Computed values

With WC, we obtain for Hf2Rh2GaAl (P-6m2) a density of states within about 0.2 eV of the Fermi level of 0.711 states/eV per atom.
Calculations on Cu2GeSeS2 (Imm2) with r2SCAN meta-GGA yield an elastic constant (C11) of 127 GPa, an elastic constant (C12) of 37.1 GPa, an elastic constant (C13) of 65.1 GPa, an elastic constant (C22) of 135 GPa, an elastic constant (C23) of 58.7 GPa and an elastic constant (C33) of 104 GPa.
With DFT (PBEsol), we obtain for Fe3Mn2 (I4/mmm) a density of states within about 0.2 eV of the Fermi level of 1.251 states/eV per atom, a spin polarisation near the Fermi level of 47.04 %, a largest spin moment on one atom of 2.132 μB, a magnetocrystalline anisotropy (positive for an easy axis) of 0.028 meV/atom, a magnetocrystalline anisotropy per volume (positive for an easy axis) of 0.411 MJ/m³ and an orbital moment of the most magnetic element of 0.044 μB.
Calculations on C20H18F4N2NiO6 (P-1) with r2SCAN+rVV10 and HSE06 yield a static dielectric constant of 3.
Calculations on Ba3S2 (R-3m) with r2SCAN+rVV10 yield a shear modulus of 5.6 GPa, a Young's modulus of 15.6 GPa, a Poisson ratio of 0.40, a density of 3.96 g/cm³, a hydrostatic bulk modulus of 25.5 GPa and a universal anisotropy index of 29.
With r2SCAN meta-GGA, we obtain for BaPdZnSn2 (P4/nmm) a mean Bader basin volume (Ba) of 26.8 Å³, a mean Bader basin volume (Pd) of 24.3 Å³, a mean Bader basin volume (Zn) of 19.9 Å³ and a mean Bader basin volume (Sn) of 27.0 Å³.
With r2SCAN meta-GGA, we obtain for Zr2Ru3In (P4/mmm) a states at the Fermi level per eV per atom of its element (Zr 4d) of 0.31, a states at the Fermi level per eV per atom of its element (Ru 4d) of 0.34, a states at the Fermi level per eV per atom of its element (In 5s) of 0.027 and a states at the Fermi level per eV per atom of its element (In 5p) of 0.23.
With r2SCAN meta-GGA, we obtain for a neutral Zn monovacancy (V_Zn) (next to 1 Ca, 6 Co and 7 Zn) in CaCo5Zn7 (C2) (26-site supercell) a density of states within about 0.4 eV of the Fermi level of 0.436 states/eV per atom, a spin polarisation near the Fermi level of -16.12 %, a net spin moment of the cell of 14.4 μB and a largest spin moment on one atom of 1.819 μB.